First-principles data

Formula  Space group  System  Theory  Remark  Result
anatase TiO2  I41/amd  F on O's site  r²SCAN with HSE06 band edges  further charges may be stable  transition level ε(+1/0) measured down from the CBM 0.00 eV
Mg2Ge3O8  C2/m  Fe replacing Mg  r²SCAN with HSE06 band edges  -  transition level ε(+2/+1) measured down from the CBM 4.57 eV; transition level ε(+1/0) measured from the VBM 3.23 eV; transition level ε(+1/0) measured down from the CBM 2.09 eV
WMoS4  Cmm2  Mo vacancy  HSE06 hybrid DFT  further charges may be stable  transition level ε(0/−1) measured down from the CBM 1.13 eV; transition level ε(−1/−2) measured from the VBM 0.84 eV; transition level ε(−1/−2) measured down from the CBM 0.69 eV; transition level ε(−2/−3) measured from the VBM 1.41 eV; transition level ε(−2/−3) measured down from the CBM 0.12 eV
GaLiSi2O6 clinopyroxene  C2/c  Ga vacancy  HSE06 hybrid DFT  The perfect crystal gains by a distortion that a defect or a carrier set off in another calculation, so it is probably unstable at 0 K, and these numbers are for the undistorted form  transition level ε(+1/0) measured down from the CBM 4.60 eV
BeZn3O4  Pmn21  Al replacing Zn, site 4b at 0.25 0.33 0.5  r²SCAN with HSE06 band edges  further charges may be stable  transition level ε(+1/0) measured down from the CBM 0.06 eV
TaLi5O5  C2/m  Ti replacing Ta  r²SCAN with HSE06 band edges  -  transition level ε(+1/0) measured down from the CBM 4.48 eV; transition level ε(0/−1) measured from the VBM 1.09 eV; transition level ε(0/−1) measured down from the CBM 4.27 eV; transition level ε(−1/−2) measured from the VBM 5.32 eV
Rb2CdSe2O6  R-3m  Cd vacancy  r²SCAN with HSE06 band edges  further charges may be stable  transition level ε(+3/+2) measured down from the CBM 5.43 eV; transition level ε(−1/−2) measured from the VBM 2.03 eV; transition level ε(−1/−2) measured down from the CBM 3.42 eV
Sn3GeO8  Immm  N replacing O, site 4h at 0 0.2 0.5  r²SCAN with HSE06 band edges  -  transition level ε(+3/+2) measured down from the CBM 2.53 eV; transition level ε(0/−1) measured from the VBM 2.32 eV; transition level ε(0/−1) measured down from the CBM 0.56 eV
hexagonal antiperovskite Ba3SbN  P63/mmc  native Sb interstitial  r²SCAN+rVV10 with HSE06 band edges  -  transition level ε(+2/+1) measured down from the CBM 1.43 eV; transition level ε(+1/−1) measured from the VBM 0.38 eV; transition level ε(+1/−1) measured down from the CBM 1.05 eV
TlI-type SnS  -  interstitial H atom  r²SCAN+rVV10 with HSE06 band edges  further charges may be stable; By its imaginary polar vibration the perfect crystal would distort at 0 K, and these numbers are for the undistorted form  transition level ε(+1/−1) measured down from the CBM 0.00 eV
V2Ca2O7  C2/m  Ca-on-vanadium antisite  r²SCAN with HSE06 band edges  -  transition level ε(+3/+2) measured down from the CBM 4.23 eV; transition level ε(+2/+1) measured from the VBM 1.39 eV; transition level ε(+2/+1) measured down from the CBM 3.39 eV; transition level ε(−2/−3) measured from the VBM 3.17 eV; transition level ε(−2/−3) measured down from the CBM 1.60 eV